According to r2SCAN, the O 1s core level of Y3SbO7 in Cmcm (reference: IrO2, in space group 136) has an EB measured from E_VBM of 528.25 eV, a ΔBE of -1.75 eV, an initial-state BE shift of -3.46 eV and a screening contribution to ΔEB of 1.71 eV. At the PBEsol level, P2Se5 in Fdd2 shows a calculated electronic band gap of 1.79 eV. According to r²SCAN+U+rVV10, FeCrO2F2 in Pmm2 has an E_f of -2.34 eV atom⁻¹. At the r2SCAN level, LaPd2Bi in Pmmn shows a bare conduction-electron plasma energy Ep of 2.93 eV, a minimum principal-axis bare plasma energy ħω_p,min of 1.98 eV, a lowest plasmon energy of 11.62 eV, a quasi-static Q_LSPR (−ε1/ε2) at 633 nm of 0.07, a solar absorptivity of the opaque material of 49 % and a light transmittance τv of a 10 nm layer of 37 %. According to r2SCAN, NaTlF4 in P3_121 has a refractive index for light polarized perpendicular to the c axis of 1.620 and a nc of 1.612. At the r²SCAN+rVV10 level, AgBiSnS3 in P21/m shows an electron effective mass at 3° from [10−1] of 0.24 m_e, an electron effective mass along the b axis of 0.43 m_e and an electron effective mass at 5° from [101] of 0.77 m_e. According to r²SCAN+rVV10 with HSE06 band edges, a gold-on-potassium antisite defect (AuK) in K2AuP in Cmcm (at the allowed chemical potentials that minimize its formation energy) has a defect formation energy with EF halfway between the VBM and CBM of 0.91 eV. At the r2SCAN level, Sr2RuTaO6 in Fm-3m shows a ⟨μ_spin(Ru)⟩ including induced moments of 1 μ_B. According to r2SCAN, BaGe(AsO4)2 in C2/m has a frequency of the strongest IR mode of 762 cm-1, a band strength A of the most intense IR absorption of 1637 km/mol, an IR intensity summed over all modes of 7300 km/mol and a highest longitudinal-optic (LO) polar mode frequency of 965 cm-1. At the r2SCAN level, Al2GeSe in I-42d (biaxial ε∥ = +2%, (001) plane) shows a frequency of the lowest Γ-point optical mode (negative values denote imaginary frequencies) of 96.14 cm-1, an average high-frequency dielectric constant of 9.335 and a direction-averaged n(0) of 3.055. At the r2SCAN level, MnFe5Pd2 in Pmmm (biaxial ε∥ = +1%, (001) plane) shows a volume of 13.3 Å³ per atom. According to HSE06, Cd2SnMgO4 in Imm2 has a calculated electronic band gap of 1.05 eV. At the r²SCAN+U+rVV10 level, CsTiSnCl6 in C2 shows a TC of 0.74 K, a mean-field ordering temperature of 1.2 K, an asymptotic Curie temperature of 1.2 K, a spin-wave bandwidth of 1.4 meV, a spin wave stiffness parameter Dsw of 3.3 meV Å² and an exchange stiffness constant Aex of 0.00 pJ/m. According to r2SCAN, SrSc4Cu5 in P4/mmm has a worst-axis ρ0λ of 25.6 ×10⁻¹⁶ Ω m². According to HSE06 with spin–orbit coupling, Cu2MgGeTe4 in I-42m has a ratio of a-axis electrical conductivity to relaxation time at 600 K without doping of 0.0051 ×10¹⁸ per Ω m s, a ratio of a-axis electrical conductivity to relaxation time at 900 K without doping of 0.094 ×10¹⁸ per Ω m s, a relaxation-time-normalized electrical conductivity of the undoped crystal parallel to the c axis at 600 K of 0.0045 ×10¹⁸ per Ω m s and a relaxation-time-normalized electrical conductivity of the undoped crystal parallel to the c axis at 900 K of 0.078 ×10¹⁸ per Ω m s. According to r2SCAN, BaMgRhIn3 in Pmma has a real part of the dielectric constant at a wavelength of 633 nm of -4.0 and an optical dielectric constant (imaginary part, 633 nm) of 19. At the r²SCAN+rVV10 shifted to the HSE06 gap level, AgS2O6F2 in P-1 shows a n(589 nm) at 35° from c of 1.59, an index of refraction at 52° to the b-axis for a wavelength of 589 nm of 2.05 and a refractive index at 589 nm for light polarized at 8° to a of 2.83. According to r2SCAN, SrZnPF in P4/nmm has a band gap pressure coefficient of 1.0 meV/GPa, a calculated ∂Eg/∂(ln V) of -0.06 eV, a calculated dE_g^dir/d ln V of -0.06 eV and a bulk modulus under hydrostatic loading of 64.7 GPa. At the PBEsol+D3(BJ) level, Ag2Li2SrP2 in R-3m (remark: doubtful: it includes the strain energy of another functional's geometry) shows an E_f of -0.62 eV atom⁻¹. According to r²SCAN+rVV10, Rb3TlTe4 in Immm has an average electron effective mass of 0.36 m_e. According to r2SCAN, Sc4P3S in Cmmm (biaxial ε∥ = +0.8%, (100) plane) has a unit-cell parameter a of 7.456 Å, a b lattice parameter of 10.66 Å, a lattice parameter c of 3.770 Å, a density ρ of 3.377 g/cm^3, a mean NN distance of 2.641 Å and a shortest Sc–neighbor distance in the first coordination shell of 2.623 Å. At the r2SCAN level, Fe3Ni12Ru in P4/mmm shows a g(EF) of 0.69 per eV per atom. At the r2SCAN level, LaAsO4 in I41/amd shows an E_f of -2.59 eV atom⁻¹. Experiment gives LaAsO4 (P21/c) a formation enthalpy of -1556.9 kJ/mol, or -2.6894 eV/atom (298 K). According to r²SCAN+rVV10, C15 PrMg2(110) deposited on monoclinic Cu2SiS3(010) (remark: this method failed a lab check: work of separation) has a work of separation of 2.06 J/m^2. At the r²SCAN with spin–orbit coupling level, La2CoZnN in P4/mmm shows a spin contribution to the magnetization of 0.19 T. According to r²SCAN+rVV10, Ta3Se in P4/nmm has an E_f of -0.41 eV atom⁻¹. According to r²SCAN+rVV10, AlTe in P6_3/mmc has a B0 of 25 GPa. According to r²SCAN+U+rVV10, La3CuO6(001) in P2/m has a specific surface energy of 1.19 J/m^2. According to r²SCAN+rVV10 with HSE06 band edges, the 2D heterostructure PtSe2/HfS2 (remark: this method failed a lab check: barrier for holes) has a valence band lineup (bottom layer measured from the top layer) of -0.984 eV. According to r²SCAN+rVV10, CsGdMgTe3 in Cmcm has a Gd quadrupolar coupling magnitude of 191 MHz, a highest NQR transition frequency for Gd of 96.0 MHz, an electric field gradient Vzz at Mg of -0.91 ×10²¹ V/m², an EFG asymmetry (Mg) of 0.10, a Mg quadrupolar coupling magnitude of 4.37 MHz and a highest NQR transition frequency for Mg of 1.31 MHz. According to MACE-MPA-0 (machine-learned potential), NaCd2GaO4 in I-42m (remark: without LO-TO splitting) has a highest phonon wavenumber at q = 0 (without LO–TO splitting) of 589 cm-1. According to PBEsol, Hf2TlN in R3m has a volume of 16.6 Å³ per atom.